With r²SCAN, we obtain for gamma′-tetracobalt nitride(111) (top layer a half layer of N, then 4 Co) an E_surf of 1.99 J/m^2.

With r²SCAN, we obtain for BeSiB2P4(116) (I-4, #82) (remark: may be polar) an E_surf of 1.59 J/m^2.

With SevenNet-0 (machine-learned potential), we obtain for MnMoNbTa(110) (F-43m, #216) (8.8 Å thin film) an E_surf of 2.45 J/m^2.

Calculations on C6F8(010) (P21/c, #14) with r²SCAN+D4 yield an E_surf of 0.10 J/m^2.

Calculations on the (011) surface of Sc2SeS2 (Immm) with r²SCAN+rVV10 yield an E_surf of 0.54 J/m^2.

Calculations on Al4Ga3Cu3(111) (Im-3m, #229) with r²SCAN yield an E_surf of 0.88 J/m^2.

Calculations on Co2TaB2(31-1) (C2/m, #12) with r²SCAN yield an E_surf of 2.44 J/m^2.

Calculations on AgYSrSe3(010) (Cmcm, #63) (top layer Sr, then 2 Se) with r²SCAN+rVV10 yield an E_surf of 0.77 J/m^2.

Calculations on Bi2AuSr(100) (P4/nmm, #129) (4.7 Å thin film) with HSE (remark: doubtful: it includes the strain energy of another functional's geometry) yield an E_surf of 0.40 J/m^2.

With r²SCAN+rVV10, we obtain for half-Heusler CdLiP(331) an E_surf of 0.79 J/m^2.

Calculations on sulvanite copper niobium sulfide(111) (P-43m, #215) with r²SCAN (remark: may be polar) yield an E_surf of 0.68 J/m^2.

With r²SCAN+rVV10, we obtain for Al2Te2Se(010) (Imm2, #44) (top layer AlTe, then Se) an E_surf of 0.59 J/m^2.